Q: What does r2SCAN+U give for CoCsF7Ni (space group P4mm, No. 99)?
A: The volume of the unit cell (10 atoms) is 147.9 Å³.

Q: What does r2SCAN meta-GGA give for Li2Mg3Ge2Se8 (space group P21/m)?
A: The volume of the unit cell is 681.0 Å³ and the number of atoms in the cell is 30.

Q: What does rev-vdW-DF2 give for cubic MoO3Pb?
A: The volume of the unit cell is 64.08 Å³ and the number of formula units Z is 1.

Task: estimate the r2SCAN meta-GGA result for As4IrRe (space group P21212, No. 18).
Answer: volume of the unit cell (12 atoms) 208.2 Å³ and volume per atom 17.35 Å³

Q: What does r2SCAN meta-GGA give for O4WZn (space group P2/c, No. 13)?
A: The volume of the unit cell is 131.3 Å³ and the number of formula units Z is 2.

Q: What does DFT-LDA give for BaF6Si (space group R-3, No. 148)?
A: The volume of the unit cell (hexagonal axes, 24 atoms) is 300.8 Å³.

Q: What does revPBE+D3 give for hexagonal InN?
A: The volume of the unit cell (4 atoms) is 62.80 Å³.

Task: estimate the r2SCAN meta-GGA result for Ca2LaPt (space group Pnma, No. 62).
Answer: volume of the unit cell 504.6 Å³ and number of formula units Z 4

Task: estimate the PET-OMAD-S (machine-learned potential) result for BeS2Zn (space group Pmn21, No. 31).
Answer: volume of the unit cell (8 atoms) 132.2 Å³

Task: estimate the DFT (PBEsol) result for CCdTi2 (space group R3m, No. 160).
Answer: volume of the unit cell (hexagonal axes, 12 atoms) 174.9 Å³ and volume per atom 14.57 Å³

Q: What does r2SCAN+rVV10 give for NaCl-type SeSn?
A: The volume of the unit cell is 214.2 Å³ and the number of atoms in the cell is 8.

Task: estimate the r2SCAN+rVV10 result for C14H12N2O10Zn (space group P21/c).
Answer: volume of the unit cell (78 atoms) 714.5 Å³

Q: What does DFT (PBEsol) give for PtBiAs (space group P213)?
A: The volume of the unit cell (Z = 4) is 256.5 Å³.

Q: What does MACE-MPA-0 (machine-learned potential) give for MoPt4 (space group I4/m)?
A: The volume of the unit cell (Z = 2) is 154.5 Å³ and the volume per atom is 15.45 Å³.

Q: What does PET-OMAD-S (machine-learned potential) give for PdZnAl4 (space group I422)?
A: The volume of the unit cell (Z = 2) is 189.7 Å³.

Q: What does DFT-LDA give for Ba2NbO6Rh (space group Fm-3m, No. 225)?
A: The volume of the unit cell (40 atoms) is 508.8 Å³.